crystal	symmetry	system	theory	remark	result
tetragonal Sr2CoMoO6	#87	Ca_Sr, 1 in 6	PBEsol+DMFT	not the ground state	long-time d-shell moment in the paramagnet (maximum over sites) 2.805 μ_B; largest instantaneous d-shell magnetic moment 2.851 μ_B
tetragonal MoWSi4	#129	-	PBEsol+DMFT	-	long-time d-shell moment in the paramagnet (maximum over sites) 0.000 μ_B; largest instantaneous d-shell magnetic moment 1.664 μ_B; m*/m_band 1.028
monoclinic MnSnSe4	#12	V_Se (q = 0) (next to 2 Mn and 1 Sn), 36-atom cell	PBEsol+DMFT	-	long-time d-shell moment in the paramagnet (maximum over sites) 3.734 μ_B; largest instantaneous d-shell magnetic moment 3.874 μ_B
half-Heusler TiNiSb	-	-	PBEsol+DMFT	-	long-time d-shell moment in the paramagnet (maximum over sites) 0.329 μ_B; largest instantaneous d-shell magnetic moment 1.675 μ_B
TiTa3	P4/nmm	-	PBEsol+DMFT	-	long-time d-shell moment in the paramagnet (maximum over sites) 0.311 μ_B; largest instantaneous d-shell magnetic moment 1.659 μ_B; m*/m_band 1.101
orthorhombic HfW2TiO8	#65	-	PBEsol+DMFT	-	long-time d-shell moment in the paramagnet (maximum over sites) 0.056 μ_B; largest instantaneous d-shell magnetic moment 1.159 μ_B; m*/m_band 1.018
orthorhombic MnFe5Pt6	#65	-	PBEsol+DMFT	not the ground state	long-time d-shell moment in the paramagnet (maximum over sites) 3.720 μ_B; largest instantaneous d-shell magnetic moment 3.863 μ_B
monoclinic CoSeCl	#12	-	PBEsol+DMFT	-	long-time d-shell moment in the paramagnet (maximum over sites) 0.041 μ_B; largest instantaneous d-shell magnetic moment 1.329 μ_B
tetragonal MnGaAl	#131	V_Ga (q = 0), 24-atom cell	PBEsol+DMFT	-	long-time d-shell moment in the paramagnet (maximum over sites) 2.072 μ_B; largest instantaneous d-shell magnetic moment 2.676 μ_B
tetragonal YVS4	#88	-	PBEsol+DMFT	-	long-time d-shell moment in the paramagnet (maximum over sites) 0.000 μ_B; largest instantaneous d-shell magnetic moment 1.720 μ_B
Au2AgCoIn2	P-4m2	-	PBEsol+DMFT	not the ground state	long-time d-shell moment in the paramagnet (maximum over sites) 1.791 μ_B; largest instantaneous d-shell magnetic moment 1.926 μ_B
tetragonal HfCr4In3	#123	-	PBEsol+DMFT	-	long-time d-shell moment in the paramagnet (maximum over sites) 3.784 μ_B; largest instantaneous d-shell magnetic moment 3.966 μ_B
trigonal TaNbS4	#164	2 + 2 superlattice	PBEsol+DMFT	-	long-time d-shell moment in the paramagnet (maximum over sites) 0.157 μ_B; largest instantaneous d-shell magnetic moment 1.676 μ_B; m*/m_band 1.071
monoclinic Co2PtCu8	#12	-	PBEsol+DMFT	-	long-time d-shell moment in the paramagnet (maximum over sites) 1.314 μ_B; largest instantaneous d-shell magnetic moment 1.722 μ_B; m*/m_band 4.116
SrCaCu2O4	I4/mmm	-	PBEsol+DMFT	-	long-time d-shell moment in the paramagnet (maximum over sites) 0.206 μ_B; largest instantaneous d-shell magnetic moment 0.778 μ_B; m*/m_band 1.873
orthorhombic TiIrRhPt	#47	-	PBEsol+DMFT	-	long-time d-shell moment in the paramagnet (maximum over sites) 0.066 μ_B; largest instantaneous d-shell magnetic moment 1.564 μ_B; m*/m_band 1.066
orthorhombic VNb2TaO8(0 1 0) surface	#44	6.8 Å film	PBEsol+DMFT	not the ground state	long-time d-shell moment in the paramagnet (maximum over sites) 2.895 μ_B; largest instantaneous d-shell magnetic moment 2.987 μ_B
tetragonal TaNi14Zn	#123	Ta_Ni (q = 0) (site 2 of 5), 32-atom cell	PBEsol+DMFT	-	long-time d-shell moment in the paramagnet (maximum over sites) 0.362 μ_B; largest instantaneous d-shell magnetic moment 1.050 μ_B
Pt3Ag2	-	(0001) film, about 12 Å thick, with Ni for the outermost Pt	PBEsol+DMFT	-	long-time d-shell moment in the paramagnet (maximum over sites) 0.892 μ_B; largest instantaneous d-shell magnetic moment 1.046 μ_B
rhombohedral Cu2NiMoO6	#146	on the lattice of Mn2NiMoO6	PBEsol+DMFT	-	long-time d-shell moment in the paramagnet (maximum over sites) 1.772 μ_B; largest instantaneous d-shell magnetic moment 1.840 μ_B